Calculated properties

crystal; symmetry; theory; result
monoclinic Cs₂BaV₃F₁₂; C2/m, No. 12; r2SCAN+U; "convex hull distance ΔE_hull 12 meV/atom; density of states at the Fermi level 0.19 per eV per atom; bare Sommerfeld coefficient 7.9 mJ/(mol K²); calculated density 4.27 g/cc"
tetragonal La₂Pd₄Ga₃Si; P4̄m2, No. 115; r2SCAN; "convex hull distance ΔE_hull 23 meV/atom; cohesive energy 4.62 eV atom⁻¹; density of states at the Fermi level 0.57 per eV per atom; bare Sommerfeld coefficient 13.4 mJ/(mol K²); calculated density 8.08 g/cc"
rhombohedral Y₄RuCu₂In; R3̄m, No. 166; r2SCAN; "convex hull distance ΔE_hull 27 meV/atom; cohesive energy 4.49 eV atom⁻¹; density of states at the Fermi level 0.49 per eV per atom; bare Sommerfeld coefficient 9.12 mJ/(mol K²); calculated density 6.60 g/cc"
Ba5Au2Zn5; C2/m; r2SCAN; "convex hull distance ΔE_hull 66 meV/atom; cohesive energy 2.38 eV atom⁻¹; density of states at the Fermi level 0.65 per eV per atom; bare Sommerfeld coefficient 18.2 mJ/(mol K²); calculated density 6.04 g/cc; formation energy per atom including spin-orbit coupling -0.351 eV atom⁻¹"
Ba5Rh2Zn5; C2/m; r2SCAN; "convex hull distance ΔE_hull 60 meV/atom; cohesive energy 2.63 eV atom⁻¹; density of states at the Fermi level 0.58 per eV per atom; bare Sommerfeld coefficient 16.3 mJ/(mol K²); calculated density 5.46 g/cc"
Sc8FeAg2; C2/m; r2SCAN; "convex hull distance ΔE_hull 29 meV/atom; cohesive energy 3.97 eV atom⁻¹; density of states at the Fermi level 0.42 per eV per atom; bare Sommerfeld coefficient 10.9 mJ/(mol K²); calculated density 4.49 g/cc"
orthorhombic Mg₅Rh₆Bi; Cmmm, No. 65; r2SCAN; "convex hull distance ΔE_hull 0.0 meV/atom; cohesive energy 4.11 eV atom⁻¹; density of states at the Fermi level 0.34 per eV per atom; bare Sommerfeld coefficient 9.6 mJ/(mol K²); calculated density 8.56 g/cc; formation energy per atom including spin-orbit coupling -0.469 eV atom⁻¹"
La3GaSn6; Cmmm; r2SCAN; "convex hull distance ΔE_hull 34 meV/atom; cohesive energy 4.08 eV atom⁻¹; density of states at the Fermi level 0.59 per eV per atom; bare Sommerfeld coefficient 13.8 mJ/(mol K²); calculated density 7.05 g/cc; formation energy per atom including spin-orbit coupling -0.662 eV atom⁻¹"
rhombohedral Sc₂Cu₃Ga; R3̄m, No. 166; r2SCAN; "convex hull distance ΔE_hull 31 meV/atom; cohesive energy 4.13 eV atom⁻¹; density of states at the Fermi level 0.57 per eV per atom; bare Sommerfeld coefficient 8.04 mJ/(mol K²); calculated density 6.35 g/cc"
orthorhombic Y₃BiTe₂; Immm, No. 71; r2SCAN+rVV10; "convex hull distance ΔE_hull 14 meV/atom; cohesive energy 4.86 eV atom⁻¹; density of states at the Fermi level 0.47 per eV per atom; bare Sommerfeld coefficient 6.72 mJ/(mol K²); calculated density 6.82 g/cc; formation energy per atom including spin-orbit coupling -1.413 eV atom⁻¹"
FePt4; I4/m; r2SCAN; "convex hull distance ΔE_hull 65 meV/atom; cohesive energy 5.67 eV atom⁻¹; density of states at the Fermi level 0.99 per eV per atom; bare Sommerfeld coefficient 11.70 mJ/(mol K²); calculated density 18.71 g/cc; formation energy per atom including spin-orbit coupling -0.179 eV atom⁻¹"
Mo6GaGe; Pm-3; r2SCAN; "convex hull distance ΔE_hull 0.0 meV/atom; cohesive energy 5.24 eV atom⁻¹; density of states at the Fermi level 0.50 per eV per atom; bare Sommerfeld coefficient 9.36 mJ/(mol K²); calculated density 9.91 g/cc"
tetragonal Ba₂Pt₄GaGe₃; P4̄m2, No. 115; r2SCAN; "convex hull distance ΔE_hull 52 meV/atom; cohesive energy 4.95 eV atom⁻¹; density of states at the Fermi level 0.58 per eV per atom; bare Sommerfeld coefficient 13.6 mJ/(mol K²); calculated density 10.65 g/cc; formation energy per atom including spin-orbit coupling -0.796 eV atom⁻¹"
TiTa2Mo5; I4/mmm; r2SCAN; "convex hull distance ΔE_hull 48 meV/atom; cohesive energy 6.23 eV atom⁻¹; density of states at the Fermi level 0.67 per eV per atom; bare Sommerfeld coefficient 12.72 mJ/(mol K²); calculated density 11.45 g/cc; formation energy per atom including spin-orbit coupling -0.136 eV atom⁻¹"
orthorhombic YNi₄Si; Cmmm, No. 65; r2SCAN; "convex hull distance ΔE_hull 0.0 meV/atom; cohesive energy 5.15 eV atom⁻¹; density of states at the Fermi level 0.59 per eV per atom; bare Sommerfeld coefficient 8.34 mJ/(mol K²); calculated density 7.32 g/cc"
cubic PrO; Fm3̄m, No. 225; r2SCAN; "convex hull distance ΔE_hull 56 meV/atom; density of states at the Fermi level 0.39 per eV per atom; bare Sommerfeld coefficient 1.86 mJ/(mol K²); calculated density 7.91 g/cc"
Fe2Ni8Ir; C2/m; r2SCAN; "convex hull distance ΔE_hull 35 meV/atom; cohesive energy 4.94 eV atom⁻¹; density of states at the Fermi level 0.85 per eV per atom; bare Sommerfeld coefficient 22.1 mJ/(mol K²); calculated density 10.44 g/cc; formation energy per atom including spin-orbit coupling -0.064 eV atom⁻¹"
trigonal Li₂CoZnH₆; P3̄m1, No. 164; r2SCAN; "convex hull distance ΔE_hull 71 meV/atom; cohesive energy 2.53 eV atom⁻¹; density of states at the Fermi level 0.11 per eV per atom; bare Sommerfeld coefficient 2.6 mJ/(mol K²); calculated density 2.84 g/cc"
monoclinic Ni₃IrGe₄; Pm, No. 6; r2SCAN; "convex hull distance ΔE_hull 8 meV/atom; cohesive energy 4.87 eV atom⁻¹; density of states at the Fermi level 0.28 per eV per atom; bare Sommerfeld coefficient 5.20 mJ/(mol K²); calculated density 9.82 g/cc; formation energy per atom including spin-orbit coupling -0.287 eV atom⁻¹"
Y5Ir2Au; I4/mcm; r2SCAN; "convex hull distance ΔE_hull 2 meV/atom; cohesive energy 5.60 eV atom⁻¹; density of states at the Fermi level 0.61 per eV per atom; bare Sommerfeld coefficient 11.52 mJ/(mol K²); calculated density 8.71 g/cc; formation energy per atom including spin-orbit coupling -0.812 eV atom⁻¹"
RaMnN2; Cmce; r2SCAN; "convex hull distance ΔE_hull 0.0 meV/atom; cohesive energy 4.29 eV atom⁻¹; density of states at the Fermi level 0.28 per eV per atom; bare Sommerfeld coefficient 2.68 mJ/(mol K²); calculated density 7.52 g/cc; formation energy per atom including spin-orbit coupling -0.725 eV atom⁻¹"
Cu2GeSe4; I-42m; r2SCAN; "convex hull distance ΔE_hull 67 meV/atom; cohesive energy 3.33 eV atom⁻¹; density of states at the Fermi level 0.80 per eV per atom; bare Sommerfeld coefficient 13.23 mJ/(mol K²); calculated density 5.42 g/cc"
hexagonal HfCuGe; P6₃/mmc, No. 194; r2SCAN; "convex hull distance ΔE_hull 71 meV/atom; cohesive energy 5.19 eV atom⁻¹; density of states at the Fermi level 0.31 per eV per atom; bare Sommerfeld coefficient 2.22 mJ/(mol K²); calculated density 11 g/cc; formation energy per atom including spin-orbit coupling -0.476 eV atom⁻¹"
monoclinic Ba₂UTiS₆; C2/m, No. 12; r2SCAN+rVV10; "convex hull distance ΔE_hull 30 meV/atom; cohesive energy 5.41 eV atom⁻¹; density of states at the Fermi level 0.35 per eV per atom; bare Sommerfeld coefficient 8.3 mJ/(mol K²); calculated density 5.06 g/cc; formation energy per atom including spin-orbit coupling -2.038 eV atom⁻¹"